Simulation summary

Task: estimate the r2SCAN+rVV10 result for SrAuScTe3 (Pnma).
Answer: energy above hull 51 meV/atom, cohesive energy 4.16 eV/atom, density 6.89 g/cm³ and formation energy with spin-orbit coupling -1.239 eV/atom

Q: What does r2SCAN+rVV10 give for Tl4MgBr6 (P4/mnc)?
A: The energy of formation is -1.16 eV per atom.

Task: estimate the r²SCAN result for Nd3CoGaS7 (P63).
Answer: electron density of states mass 5.5 m_e, effective density of conduction states at 300 K 3.2e+20 per cm³, distance to the next conduction band of its spin 0.40 eV, hole mass 6.4 m_e, hole density of states mass 5.1 m_e and effective density of valence states at 300 K 2.9e+20 per cm³

Q: What does GGA-PBEsol give for Ca3MoO6 (C2/m)?
A: The volume is 12.9 Å³ per atom.